{"formula": "CeNiGa", "sg": "P-62m", "xc": "r2SCAN", "mean Bader charge (Ce) [e]": 1.23, "mean Bader charge (Ni) [e]": -0.88, "mean Bader charge (Ga) [e]": -0.35}